Simulation summary

r2SCAN+rVV10 run on P-3m1 La2O3(0001) on I4/mmm WSi2(110) (remark: an idealized interface; this method failed its lab check) finished: clamped-ion inverse interface capacitance = -0.6 m²/F, frozen-ion interfacial contribution to the equivalent oxide thickness = -0.2 Å
r²SCAN run on Sc2NiS in R-3m finished: shear modulus = 42 GPa, Young's modulus of elasticity = 109 GPa
r2SCAN+rVV10 run on AcTeBr in Pnma, orthorhombic finished: electric field gradient Vzz at Ac = 2.21 ×10²¹ V/m², EFG asymmetry parameter η at the Ac site = 0.45, electric field gradient Vzz at Te = -8.14 ×10²¹ V/m², EFG asymmetry parameter η at the Te site = 0.06, electric field gradient Vzz at Br = 7.96 ×10²¹ V/m², EFG asymmetry parameter η at the Br site = 0.19
r²SCAN run on Zr12TiIn3 in P4/mmm, tetragonal finished: unscreened Drude plasma frequency ħω_p = 2.67 eV, minimum unscreened ħω_p over polarizations = 2.38 eV, lowest bulk plasmon energy = 15.92 eV, plasmonic figure of merit −ε′/ε″ at 633 nm = 0.20, percentage of solar radiation absorbed by an opaque slab = 38 %, T_vis of a 10 nm film = 22 %
r²SCAN run on Mg5Au4In in P4/mmm, tetragonal (remark: metallic, and in good metals electrons carry most of the heat) finished: K/G = 2.83, longitudinal sound velocity vL = 3.46 km/s, transverse speed of sound = 1.70 km/s, average sound velocity = 1.91 km/s, Debye characteristic temperature = 214 K, amorphous limit of the lattice thermal conductivity = 0.54 W/(m K)
r²SCAN run on ordered Ga0.5Al0.5P in P-4m2, tetragonal finished: no = 2.887, refractive index for polarisation parallel to the c-axis = 2.884
r²SCAN run on Li5Mg2Nb5Ag6Sn2 in P4/mmm, tetragonal finished: heat of formation = -0.15 eV/atom
r²SCAN run on MgHf2Ti in P4/mmm, tetragonal finished: atomic volume = 21.0 Å³/atom
r2SCAN+rVV10 run on La5Au2N2 in Ima2, orthorhombic finished: computed energy gap including spin-orbit interaction = 0.00 eV
r2SCAN+rVV10 run on Cr2MoVN4 in P3m1, trigonal, +2.4% biaxial strain in (0001), no Poisson relaxation finished: density of states N(E) averaged over approximately EF ± 0.2 eV = 0.550 states/eV per atom, strain energy Es = 24.12 meV/atom, average in-plane normal stress (+ tensile, − compressive) = 17.65 GPa
SevenNet-l3i5+D3(BJ) (machine-learned potential) run on ZnSc2GeO6 in P-3m1, trigonal finished: softest optical mode frequency at q = 0 (negative if unstable) = 47.79 cm-1
r²SCAN run on Tm2Ni3Si5 in Ibam, orthorhombic finished: number of 5d electrons per thulium atom in filled states = 2.5, centroid of the occupied Tm 5d PDOS (EF = 0) = -3.51 eV, number of 3d electrons per nickel atom in filled states = 8.9, centroid of the occupied Ni 3d PDOS (EF = 0) = -2.96 eV, number of 3p electrons per silicon atom in filled states = 2.9, centroid of the occupied Si 3p PDOS (EF = 0) = -4.46 eV
HSE run on ZnAl2GeN4 in I-42m, tetragonal, N vacancy finished: charge-state transition level (3+/2+) referenced to the VBM = 0.35 eV, charge-state transition level (3+/2+) under the CBM = 3.88 eV, charge-state transition level (2+/1+) referenced to the VBM = 0.44 eV, charge-state transition level (2+/1+) under the CBM = 3.79 eV, charge-state transition level (1+/0) referenced to the VBM = 3.47 eV, charge-state transition level (1+/0) under the CBM = 0.76 eV
r²SCAN run on ScAuSi in P-6m2, hexagonal (remark: doubtful: the average over energy may be far from the value at the Fermi level itself, and can even change the other way) finished: density of states N(E) averaged over approximately EF ± 0.4 eV = 0.386 states/eV per atom
HSE run on CuSbBO5 in C2/c, monoclinic finished: computed minimum direct band gap = 3.69 eV, computed energy gap including spin-orbit interaction = 3.60 eV
r²SCAN run on Sc3Ti3FeBiSb in P-62m, hexagonal finished: density of states N(E) averaged over approximately EF ± 0.4 eV = 0.703 states/eV per atom, spin polarisation in the vicinity of the Fermi level = 25.59 %, largest single-site spin moment (m_max) = 2.243 Bohr magnetons, ΔE relative to the P-6 configuration = 0.206 meV/atom
r²SCAN run on Sc3Ru3SiP2 in P-62m, hexagonal finished: mean Bader charge on scandium atoms = 1.62 e, mean Bader charge on ruthenium atoms = -0.78 e, mean Bader charge on silicon atoms = 0.27 e, mean Bader charge on phosphorus atoms = -1.39 e
r2SCAN+U shifted to the HSE06 gap run on InMoO4 in P-3m1 finished: refractive index at 589 nm (E ⊥ c) = 2.03, index of refraction along c at a wavelength of 589 nm = 2.04
r2SCAN+SOC run on Na3ScF6 in P21/c, electrons (remark: The electrons are so heavy that they may hop rather than move in bands, which the calculation assumes) finished: S (600 K, doping 1e+18 cm⁻³) = -972 μV K⁻¹, S (600 K, doping 1e+19 cm⁻³) = -776 μV K⁻¹, S (600 K, doping 1e+20 cm⁻³) = -578 μV K⁻¹, S (600 K, doping 1e+21 cm⁻³) = -381 μV K⁻¹
HSE run on KCeNbO5 in C2/c finished: computed bandgap = 3.99 eV
r²SCAN run on Ba2Cu2O3 in C2/m, monoclinic, (100) slab, outermost layer O, subsurface Ba finished: direction-averaged surface stress (tensile positive) = 0.6 N/m
r2SCAN+U run on spinel ZnFe2O4 in Fd-3m, (110) surface, ending in half a plane of O over half a plane of Fe, half a plane of O and ZnFeO2 finished: change in distance of the outermost O atoms from the slab midplane on relaxation = -0.05 Å
r²SCAN run on Pb3GeO in Imma, orthorhombic (remark: without LO-TO splitting) finished: highest Γ-point phonon frequency = 289 cm-1
r2SCAN with HSE06 band edges run on Sr2SmSbO6 in P2_1/c, monoclinic, Mg-on-Sm substitution finished: zero-phonon line (ZPL) for electron capture at q = 0 = 4.49 eV, lattice relaxation energy for electron capture by the 0 charge state = 1.28 eV, avg. phonon energy (e⁻ capture at q = 0) = 54 meV, lower-bound Huang-Rhys factor for capture of an electron by the defect with charge 0 = 23.7, classical activation energy for non-radiative electron capture by a centre of charge 0 = 2.03 eV, free-to-bound emission peak (radiative electron capture, initial q = 0) = 3.22 eV